DFT (LDA) run on tetragonal NaAlSiS4 (No. 82) finished: net magnetic moment = 0.0 μB per atom